Computed values

Formula & Symmetry & Case & Method & Remark & Result \\
\hline
TaPtGa & F-43m & +2% uniaxial strain along [110] & PET-OMAD-S (machine-learned potential) & - & volume 18.1 A^3/atom \\
amorphous Al76Lu16Zr8 oxide & - & - & r2SCAN+rVV10 & a learned potential made the glass & density 4.534 g/cm3; Young's modulus 144 GPa; average cation CN 4.91; average bond length 1.925 Å; formation energy -3.34 eV per atom \\
CsAl(SO4)2 & P-3m1 & - & r2SCAN shifted to the HSE06 gap & - & refractive index in the long-wavelength limit 1.54; ε_∞ 2.36; RI at 589 nm 1.54; Δn (long-wavelength limit) 0.007; refractive-index anisotropy at 589 nm 0.007; Abbe value 87 \\
ordered Sr0.5Ca0.5CO3 & Pmc2_1 & - & r²SCAN & - & average QTAIM atomic volume of Sr 16.0 Å^3; average QTAIM atomic volume of Ca 11.9 Å^3; average QTAIM atomic volume of C 3.4 Å^3; average QTAIM atomic volume of O 14.7 Å^3 \\
MgVI4 & R-3m & +2.4% uniaxial strain along [11-20] & rVV10 & - & volume 33.9 A^3/atom \\
Sc4Ag3Al & R-3m & - & r²SCAN & - & real dielectric function ε_1(633 nm) -0.14; Im(ε) at 633 nm 12 \\
SrCaPd & P2_1/c & - & r²SCAN & - & spectral bandwidth of optical hyperbolicity 0.00 eV; chroma in the L*a*b* color space 18; lightness in CIE L*a*b* colour space 79; a* 1; CIELAB b* 18; lowest of the three principal plasma energies 2.45 eV \\
SrPdSi(502) surface & P2_13 & - & r²SCAN & - & surface energy 1.09 J/m2 \\
BaMoAsO6 & P312 & - & PBEsol & - & theoretical E_g 0.00 eV \\
Nd3Rh7Sb4(112) surface & C2/m & - & r²SCAN & - & surface energy 1.15 J/m2 \\
Lu2Zr2O7 & Amm2 & - & DD-r2SCANH with spin-orbit coupling & - & theoretical E_g 5.61 eV \\
MgS2(11-20) surface & R-3m & 9.8 Å film & HSE06@PBE & - & theoretical direct band gap 2.278 eV \\
Mn4Fe & I4/m & at 6 GPa & PBEsol & - & minimum optical phonon frequency ω_min at the Γ point (imaginary modes negative) 198.0 cm-1 \\
FeInF6 & R-3m & - & optB88-vdW & not the ground state; doubtful: it includes the strain energy of another functional's geometry & heat of formation -2.05 eV per atom \\
NiAl2O4 & I4_1/amd & Hf dopant on an Al site, 1 in 8 & N12 & - & ΔE_sub -0.97 eV \\
Ag4Zn2Ga & Cmmm & - & r²SCAN & - & gallium 4p occupation number per atom 3.2; occupied Ga 4p band centre relative to E_F -3.21 eV \\